Calculated properties

Q: What does GAM give for Al in #191?
A: The volume of the conventional unit cell is 47.09 Å³ and the number of atoms in the cell is 3.